With r²SCAN, we obtain for cubic Ac4Re6O19 (I23, cubic) a N(EF) with SOC of 0.09 per eV per atom.
With r²SCAN, we obtain for a neutral V vacancy in Sr3V2O8 (R-3m) (V-rich) a formation energy E_f of 13.26 eV.
With r²SCAN, we obtain for Ba2Mg4AlGe3 (P-4m2) an absorptive part of the interband relative permittivity at 0.5 eV of 14, an absorptive part of the interband relative permittivity at 0.75 eV of 9.2, an absorptive part of the interband relative permittivity at 1 eV of 12, an absorptive part of the interband relative permittivity at 1.25 eV of 13, an absorptive part of the interband relative permittivity at 1.5 eV of 10 and an absorptive part of the interband relative permittivity at 2 eV of 12.
Calculations on Zr0.1818Al0.1818O0.6364 glass with r2SCAN+rVV10 (remark: a learned potential made the glass) yield an average Z*(Al) of 2.97 e, an average Z*(O) of -2.24 e and an average Z*(Zr) of 4.86 e.
Calculations on hole carriers in rhombohedral SrCa8Sb6 (R-3, rhombohedral) with HSE06 + SOC yield a thermopower S with 1e+18 carriers/cm³ at 600 K of 516 μV K⁻¹, a thermopower S with 1e+19 carriers/cm³ at 600 K of 320 μV K⁻¹, a thermopower S with 1e+20 carriers/cm³ at 600 K of 144 μV K⁻¹ and a thermopower S with 1e+21 carriers/cm³ at 600 K of 41 μV K⁻¹.
Calculations on orthorhombic ordered CdSe0.75S0.25 (Pmn21, orthorhombic) with HSE yield a calculated electronic band gap of 1.72 eV.
With r2SCAN+rVV10, we obtain for Si0.86Ca0.14OxNy glass (N/(N+O) = 0.59) (remark: a learned potential made the glass) a vibrational specific heat (harmonic, T = 100 K) of 0.212 J g⁻¹ K⁻¹, a vibrational specific heat (harmonic, T = 150 K) of 0.362 J g⁻¹ K⁻¹, a vibrational specific heat (harmonic, T = 200 K) of 0.494 J g⁻¹ K⁻¹, a vibrational specific heat (harmonic, T = 250 K) of 0.607 J g⁻¹ K⁻¹, a vibrational specific heat (harmonic, T = 300 K) of 0.701 J g⁻¹ K⁻¹ and a vibrational specific heat (harmonic, T = 400 K) of 0.843 J g⁻¹ K⁻¹.
Calculations on monoclinic La2TiVO6 (P21/c, monoclinic) (at T = 300 K) with r2SCAN+U yield a κL ∥ a (within one 100 nm grain) of 3.0 W m-1 K-1, an intragrain lattice thermal conductivity along b for a grain size of 100 nm of 2.6 W m-1 K-1 and a single-grain lattice thermal conductivity κl (c axis, 100 nm grain) of 3.1 W m-1 K-1.
With r²SCAN, we obtain for monoclinic LaNi3CuAl (P2/m, monoclinic) a volume per atom of 15.1 Å^3/atom.
Calculations on Cmcm VB(010) on Fm-3m ThN(100) with r2SCAN+rVV10 yield a W_sep of 2.57 J m-2, a shortest distance across the interface of 2.03 Å and a Φ(VB) − Φ(ThN) of 2.08 eV.
Calculations on electrons in BiGaO3 (R3c) with HSE06 + SOC yield a thermopower S with 1e+18 carriers/cm³ at 900 K of -679 μV K⁻¹, a thermopower S with 1e+19 carriers/cm³ at 900 K of -481 μV K⁻¹, a thermopower S with 1e+20 carriers/cm³ at 900 K of -286 μV K⁻¹ and a thermopower S with 1e+21 carriers/cm³ at 900 K of -112 μV K⁻¹.
Calculations on Sr2CaSn6N6 (R-3) (carriers: holes) with HSE06 with spin-orbit coupling where it matters, at 300 K yield a hole density-of-states effective mass (HSE06) of 1.06 mₑ.
With r2SCAN+U, we obtain for LaCuFeO4(O2) (P1) a La 5d orbital occupancy per atom of 1.1, a lanthanum 5d band centre (filled states only, valence band top at zero) of -2.51 eV, a La 4f orbital occupancy per atom of 0.2, a lanthanum 4f band centre (filled states only, valence band top at zero) of -1.56 eV, a Cu 3d orbital occupancy per atom of 9.0 and a copper 3d band centre (filled states only, valence band top at zero) of -2.90 eV.
Calculations on hexagonal Ba2Mg2Sb2O (P63/mmc, hexagonal) with r2SCAN+rVV10 yield a main component Vzz of the EFG tensor at Mg of -1.68 ×10²¹ V/m², an EFG asymmetry parameter η at the Mg site of 0.00, an absolute value of the nuclear quadrupole coupling constant of magnesium of 8.08 MHz, a highest zero-field quadrupole resonance frequency of the Mg nuclei of 2.42 MHz, a main component Vzz of the EFG tensor at Sb of -8.53 ×10²¹ V/m² and an EFG asymmetry parameter η at the Sb site of 0.00.
Calculations on tetragonal Y3Pt12Sb (P4/mmm, tetragonal) with r²SCAN yield an orbital-resolved DOS at EF for Y 4d (eV⁻¹ per Y atom) of 0.14, an orbital-resolved DOS at EF for Pt 5d (eV⁻¹ per Pt atom) of 0.58, an orbital-resolved DOS at EF for Sb 5s (eV⁻¹ per Sb atom) of 0.012 and an orbital-resolved DOS at EF for Sb 5p (eV⁻¹ per Sb atom) of 0.15.
With r²SCAN, we obtain for Mn3FeTe6 (R3) a Mn 3d orbital occupancy per atom of 5.5, an occupied Mn 3d band center relative to the Fermi level of -3.45 eV, a Fe 3d orbital occupancy per atom of 6.4, an occupied Fe 3d band center relative to the Fermi level of -3.81 eV, a Te 5s orbital occupancy per atom of 1.9 and an occupied Te 5s band center relative to the Fermi level of -11.28 eV.
Calculations on tetragonal ScNiGa5 (P4/mmm, tetragonal) with r²SCAN yield a crystal density of 6.73 g/cc, a formation energy with respect to competing phases of -5 meV per atom, a cohesive energy of 3.73 eV atom⁻¹ and a density of states at the Fermi level of 0.34 per eV per atom.
Calculations on the complex formed by a N-on-As substitution and a Sn-on-Ga substitution in cubic gallium arsenide with HSE (remark: shallow levels aren't counted) yield a maximum stable charge of 1 e and a lower limit of the stable charge-state range of -1 e.
With r2SCAN+rVV10, we obtain for monoclinic Cs2BaThSe4 (P2/m, monoclinic) an energy spacing of the two uppermost valence bands of 0.08 eV.
With HSE, we obtain for the (100) surface of TiSiO4 (F-43m) (ending in half a plane of O over Si, from the bulk band edges) a surface ionization potential of 8.96 eV.
With r²SCAN, we obtain for cubic Fe7Co8Sn (Pm-3m, cubic) a bulk modulus B of 190 GPa.
Calculations on YH2 (111) on a Bi2GeTe4 (0001) substrate, lattice match 2 with r2SCAN+rVV10 yield a shortest distance across the interface of 2.83 Å and a dipole potential step across the interface of -1.58 eV.
Calculations on Fm-3m NbC(100) on P63/mmc C(0001) with r2SCAN+rVV10 yield a W_sep of 0.503 J m-2, a shortest distance across the interface of 3.21 Å and a Φ(NbC) − Φ(C) of -0.630 eV.
With r²SCAN, we obtain for cubic Mg4Ir7As6 (Im-3m, cubic) an absorptive part of the interband relative permittivity at 3 eV of 13 and an absorptive part of the interband relative permittivity at 5 eV of 7.1.
With r2SCAN+U, we obtain for Co3O5F (Pmn21) a magnetic moment per atom of 0.22 μB per atom.
Calculations on orthorhombic LaTc2C2 (Fddd, orthorhombic) with r²SCAN yield a ħω_p (intraband, unscreened) of 2.63 eV, a minimum unscreened plasma energy over polarizations of 2.19 eV, a lowest plasmon energy of 14.65 eV, an absorptance averaged over the solar spectrum in the opaque limit of 48 %, a light transmittance τv of a 10 nm layer of 28 % and a bandwidth of hyperbolic dispersion of 0.00 eV.
Calculations on monoclinic AgCd2InS4 (Cm, monoclinic) with r2SCAN+rVV10 yield a formation energy from the elements of -0.65 eV atom⁻¹.
With r2SCAN + SOC, we obtain for monoclinic YAM (P21/c, monoclinic) a hole-band spin splitting of 0.00 meV, a spin-splitting parameter α of the valence band of 0.00 eV Å, a CB spin splitting of 0.00 meV and a conduction-band spin-splitting constant α of 0.00 eV Å.
With r2SCAN + SOC, we obtain for monoclinic FeIr2Zn (C2/m, monoclinic) a magnetic anisotropy energy density of 5.12 MJ/m³, a magnetocrystalline anisotropy energy of 1.7 meV per magnetic atom, a magnetocrystalline anisotropy field μ₀H_A of 16 T, a hardness parameter κ of 3.12, a theoretical (BH)_max of 131 kJ/m³ and a magnetization due to electron spin of 0.81 T.
Calculations on hexagonal YRuAl (P-6m2, hexagonal) with GGA-PBEsol yield a lowest zone-center optical phonon frequency (negative if imaginary) of 108.6 cm-1.
Calculations on triclinic BaSbS2F (P-1, triclinic) with r2SCAN+rVV10 yield a C11 of 72.9 GPa, a C12 of 11.7 GPa, a C13 of 19.0 GPa, a C22 of 54.5 GPa, a C23 of 18.2 GPa and a C33 of 42.8 GPa.
With r2SCAN+rVV10, we obtain for monoclinic C14H19N2O2 (Cc, monoclinic) a magnetic moment per atom of 0.03 μB per atom.